Calculated properties

compound; space group; theory; CBM effective mass [m_e]
Tl2AgAsCl6; I4/m; r2SCAN+rVV10; 0.50
Ru3Al2Si3; #2; DFT (r2SCAN); 0.64